Simulation summary

NH4CuPO4·H2O [Pmn21, no. 31] by r2SCAN+rVV10 => hole mass within layers 1.4 m_e, hole density of states mass 2.9 m_e, effective density of valence states at 300 K 1.2e+20 per cm³, distance to the next valence band of its spin 0.59 eV, distance to the valence top of the other spin 0.57 eV
C10H8CuN10 [P21/c, no. 14] by r2SCAN+rVV10 => hole mass within layers 6.8 m_e, hole density of states mass 4.9 m_e, effective density of valence states at 300 K 2.7e+20 per cm³, distance to the next valence band of its spin 0.00 eV, distance to the valence top of the other spin 0.09 eV